{"formula": "Co4SnGe7", "sg": "P-43m, cubic", "xc": "SevenNet-0 (machine-learned potential)", "atomic volume [A^3/atom]": 15.8}
{"formula": "C15H18Cl2S2", "sg": "C2/c, monoclinic", "xc": "r2SCAN+rVV10", "average QTAIM charge of C [e]": -0.05, "average QTAIM charge of H [e]": 0.05, "average QTAIM charge of S [e]": 0.23, "average QTAIM charge of Cl [e]": -0.33}
{"formula": "TaNbRhAu", "sg": "P4mm", "xc": "DFT (r2SCAN)", "ratio of absorption cross-section to particle volume for a small sphere suspended in water at wavelengths of 400 to 700 nm [μm²/μm³]": 9.3, "ratio of absorption cross-section to particle volume for a small sphere suspended in water at wavelengths of 700 to 1350 nm [μm²/μm³]": 4.4}
{"formula": "ScZr4Cu", "sg": "P4/mmm, tetragonal", "case": "(110) facet, 6.7 Å film", "xc": "r2SCAN+SOC", "workfunction [eV]": 3.52}
{"formula": "Nb2O(PO4)2", "sg": "Cmce, orthorhombic", "xc": "r2SCAN shifted to the HSE06 gap", "theoretical E_onset − E_g [eV]": 0.19, "direct optical absorption onset E_onset at 10 μm⁻¹ [eV]": 1.93, "ideal solar cell efficiency for a 0.5 μm thick absorber with direct absorption only [%]": 23.2}
{"formula": "alpha-Na2S2", "sg": "P-62m", "xc": "DFT (r2SCAN)", "theoretical E_gap [eV]": 1.19}
{"formula": "Ir4Ge3Si", "sg": "Pm, monoclinic", "case": "(100) facet, top layer Ge, then 2 Ir and Si", "xc": "DFT (r2SCAN)", "workfunction [eV]": 4.78}
{"formula": "Bi3Ga5O12", "sg": "Ia-3d, cubic", "case": "Bi on the Ga site (Bi_Ga), site 16a at 0 0 0, in the growth that favours it most", "xc": "r2SCAN with HSE06 band edges", "remark": "further charges may be stable", "ΔE_f(q = +2) with the Fermi energy at the VBM [eV]": -1.66, "ΔE_f(q = +1) with the Fermi energy at the VBM [eV]": -0.07, "ΔE_f(q = 0) with the Fermi energy at the VBM [eV]": 1.24}
{"formula": "I222 Ag2BaSnSe4(001) on Fd-3m Ca2Ta2O7(100)", "xc": "r2SCAN+rVV10 with HSE06 band edges", "valence band discontinuity ΔE_v (positive if higher in Ag2BaSnSe4) [eV]": 2.00, "conduction band discontinuity ΔE_c (positive if higher in Ag2BaSnSe4) [eV]": -0.84}
{"formula": "AgBiW2O8", "sg": "I-4", "xc": "DFT (PBEsol)", "polycrystalline shear modulus in the Voigt-Reuss-Hill approximation [GPa]": 22.28, "Hill-averaged Young's modulus [GPa]": 61.65, "C11 [GPa]": 136.6, "C12 [GPa]": 81.34, "C13 [GPa]": 62.03}
{"formula": "P63mc CdS(10-10) on P-4m2 CdZnTe2(100) [zincblende (110)]", "xc": "r2SCAN+rVV10 with HSE06 band edges", "valence band discontinuity ΔE_v (positive if higher in CdS) [eV]": -1.06, "conduction band discontinuity ΔE_c (positive if higher in CdS) [eV]": -0.396}
{"formula": "SrYCr2O8", "sg": "I-4m2, tetragonal", "xc": "DFT (r2SCAN)", "electronic DOS in a window of about ±0.4 eV centered on the Fermi energy [states/eV per atom]": 0.362, "near-E_F spin polarization [%]": 96.03, "max. atomic spin moment m_s [μ_B]": 0.477}
{"formula": "YAlCO", "sg": "P6_3mc, hexagonal", "case": "at 300 K", "xc": "DFT (r2SCAN)", "frequency ω at which the normalized cumulative κ_L of 100 nm grains reaches 50% [cm-1]": 135, "frequency ω at which the normalized cumulative κ_L of 100 nm grains reaches 90% [cm-1]": 298}
{"formula": "Fr3KBr4", "sg": "Cmmm, orthorhombic", "case": "+1.5% uniaxial strain along [010]", "xc": "DFT (r2SCAN)", "remark": "doubtful", "m_h* (harmonic average over directions) [mₑ]": 1.428}
{"formula": "Cr4ZnGeC2", "sg": "P-6m2, hexagonal", "xc": "DFT (r2SCAN)", "logarithmic volume derivative of the magnetic moment": 1.36, "bulk modulus (K) [GPa]": 122}
{"formula": "cubic Sc2O3", "sg": "Ia-3", "case": "F on O's site next to N on O's site", "xc": "PBE0", "remark": "the host may rearrange around F_O–N_O(+5)", "binding energy (positive if bound) for (F_O-N_O)^{•••••} formed from F_O^{•} + N_O^{••••} [eV]": -0.98}
{"formula": "Ti2Ir2BiAs", "sg": "Pm, monoclinic", "case": "missing Bi atom (v_Bi), site 1a at 0.49 0 0.01, in the growth that favours it most", "xc": "r2SCAN with HSE06 band edges", "ΔE_f(q = -3) with the Fermi energy at the VBM [eV]": 6.12}
{"formula": "film of body-centered tetragonal In(110) on cubic CaO(100)", "xc": "r2SCAN+rVV10", "remark": "this method failed a lab check: work of separation", "work of separation [J m-2]": 0.644}
{"formula": "Na2Ca2WO6", "sg": "C2/m, monoclinic", "xc": "DFT (r2SCAN)", "electron DOS effective mass [mₑ]": 2.9, "electron effective density of states (Nc) at room temperature [cm^-3]": 1.3e+20, "energy of the next conduction band above the lowest one [eV]": 0.13, "hole effective mass m_p* [mₑ]": 5.6, "hole density-of-states effective mass [mₑ]": 12, "300 K effective density of valence-band states N_V [cm^-3]": 1e+21}
{"formula": "D022 vanadium trialuminide", "sg": "I4/mmm, tetragonal", "xc": "r2SCAN+D3", "magnetization M [Bohr magnetons per atom]": 0.00}
{"formula": "CsCl-type RhIn", "sg": "Pm-3m, cubic", "case": "(111) facet, top layer half a layer of In, then Rh", "xc": "DFT (r2SCAN)", "workfunction [eV]": 4.29}
{"formula": "film of rhombohedral TlErS2(0001) on cubic GaAs(111)B", "xc": "r2SCAN+rVV10", "work of separation [J m-2]": 0.331, "shortest interatomic distance across the interface [Å]": 2.49, "potential step due to the interface dipole [eV]": -2.17}
{"formula": "Te5S", "sg": "C2, monoclinic", "case": "temperature: 300", "xc": "r2SCAN+rVV10", "lattice thermal conductivity along the most conductive direction at room temperature (BTE, r2SCAN) [W/m·K]": 2.02, "directionally averaged lattice thermal conductivity κ_l at room temperature for a monoisotopic composition (Peierls–Boltzmann equation, r2SCAN) [W/m·K]": 1.41, "fractional four-phonon contribution to the inverse lifetime of heat-carrying phonons at room temperature from Boltzmann transport theory at the r2SCAN level [%]": 6.9, "MFP below which phonons contribute 50% of κ_lat at room temperature (r²SCAN, BTE) [nm]": 23.4, "κ_lat along the a axis at room temperature from the phonon Boltzmann equation in r2SCAN [W/m·K]": 1.26, "κ_ph(300 K) parallel to b from the Peierls–Boltzmann equation at the r²SCAN level [W/m·K]": 0.94}
{"formula": "InGa4Te7", "sg": "Pmn2_1, orthorhombic", "case": "neutral Ga on the Te site (Ga_Te) (site 4 of 4), 24-atom cell, from the pure elements", "xc": "DFT (r2SCAN)", "formation energy E_f [eV]": 1.04}
{"formula": "K2Cu2HfSe4", "sg": "C2/m, monoclinic", "xc": "DFT (r2SCAN)", "electron band mass [mₑ]": 0.49}
{"formula": "InAl4Sb5", "sg": "Imm2, orthorhombic", "case": "hole transport", "xc": "HSE06+SOC", "Seebeck coefficient at 600 K and a carrier concentration of 1e+18 cm⁻³ [μV K⁻¹]": 517, "Seebeck coefficient at 600 K and a carrier concentration of 1e+19 cm⁻³ [μV K⁻¹]": 323, "Seebeck coefficient at 600 K and a carrier concentration of 1e+20 cm⁻³ [μV K⁻¹]": 153, "Seebeck coefficient at 600 K and a carrier concentration of 1e+21 cm⁻³ [μV K⁻¹]": 46}
{"formula": "Ti2S", "sg": "Pnnm", "case": "S 2p core level, reference: 2H-TaS2, in space group 194", "xc": "DFT (r2SCAN)", "binding energy relative to the Fermi level [eV]": 163.34, "BE shift [eV]": 2.53, "initial-state CLS [eV]": 2.29, "screening contribution to ΔE_B [eV]": 0.24}
{"formula": "TaRhAu", "sg": "Imm2, orthorhombic", "xc": "DFT (r2SCAN)", "remark": "metallic, and in good metals electrons carry most of the heat", "bulk-to-shear modulus ratio": 3.34, "longitudinal sound velocity [km/s]": 4.30, "shear wave velocity [km/s]": 1.99, "mean acoustic wave velocity [km/s]": 2.24, "Debye temperature (Θ_D) [K]": 264, "amorphous limit of the lattice thermal conductivity [W/m·K]": 0.72}
{"formula": "Ni3Co3S8", "sg": "R-3m, rhombohedral", "xc": "DFT (r2SCAN)", "shear elastic modulus [GPa]": 58.2, "Young's modulus [GPa]": 152, "Poisson's ratio σ": 0.31, "mass density [g/cc]": 5.00, "bulk modulus (K) [GPa]": 133, "universal elastic anisotropy (A_U)": 0.04}
{"formula": "film of α-Al(100) on cubic ZnSe(100), lattice match 2", "xc": "r2SCAN+rVV10", "shortest interatomic distance across the interface [Å]": 2.65, "potential step due to the interface dipole [eV]": -0.123}
{"formula": "Sr3Sn2N2", "sg": "P21/m", "xc": "r2SCAN+rVV10", "average imaginary part of the interband relative permittivity (800–2500 nm)": 2.1}
{"formula": "V2Ag3Sb4", "sg": "P63/mmc", "xc": "DFT (r2SCAN)", "D(E_F) with spin-orbit interaction [per eV per atom]": 0.38}